Q: What does r2SCAN give for intermetallic Ru<sub>4</sub>Rh<sub>4</sub>Pt [I4/mmm, No. 139]?
A: The density of states at the Fermi energy is 0.93 per eV per atom.

Task: estimate the r2SCAN result for a (10-10)-oriented intermetallic LiPtGa surface [P6<sub>3</sub>/mmc, No. 194].
Answer: work function 2.67 eV

Q: What does r2SCAN give for ScCu4Zn4 [I4/mmm]?
A: The density of states at the Fermi energy is 0.35 per eV per atom.

Q: What does r2SCAN with HSE06 band edges give for Mg on Lu's site in zircon-type LuVO4 [I41/amd] (remark: further charges may be stable)?
A: The ZPL position for electron capture by a center of charge 0 is 3.52 eV, the Franck–Condon shift for electron capture at charge 0 is 0.72 eV, the average vibrational quantum for electron capture by a centre of charge 0 is 68 meV, the classical ΔE<sub>b</sub> for nonradiative electron capture at charge 0 is 2.75 eV and the peak emission energy E<sub>em</sub> for electron capture at charge 0 (if radiative) is 2.81 eV.

Q: What does r2SCAN with HSE06 band edges give for antisite P on the Si sublattice in chalcopyrite MgSiP<sub>2</sub> [I-42d, No. 122] (in the growth environment that most promotes this defect) (remark: further charges may be stable)?
A: The energy of defect formation with the Fermi level at the gap centre is 0.69 eV.

Task: estimate the r2SCAN result for CaZrGe2O7 [C2/c].
Answer: mean surface energy of the equilibrium morphology 1.17 J m⁻², fractional area of the dominant set of symmetry-equivalent faces on the Wulff polyhedron 37 %, equilibrium crystal shape (ECS) flatness 1.26, particle elongation (Gibbs–Wulff construction) 1.031, sphericity of the Wulff shape 0.93 and E<sub>f</sub> of a 5 nm nanoparticle -2.529 eV per atom

Task: estimate the r2SCAN result for intermetallic Mg<sub>2</sub>CuIn<sub>8</sub> [P4/mmm, No. 123].
Answer: product of resistivity and electron mean free path along the least favourable axis 10.3 ×10⁻¹⁶ Ω m²

Q: What does r2SCAN give for ordered Mg<sub>0.25</sub>Cd<sub>0.25</sub>Zn<sub>0.5</sub>S [I-42m, No. 121]?
A: The stiffness coefficient c<sub>11</sub> is 86.7 GPa, the stiffness coefficient c<sub>12</sub> is 58.4 GPa, the stiffness coefficient c<sub>13</sub> is 58.6 GPa, the stiffness coefficient c<sub>33</sub> is 92.8 GPa, the stiffness coefficient c<sub>44</sub> is 34.9 GPa and the stiffness coefficient c<sub>66</sub> is 38.4 GPa.